- Zr5Ti9S28 (P2/m): r²SCAN, of the electrons alone, at long wavelengths optical birefringence 1.342, optical index n 3.481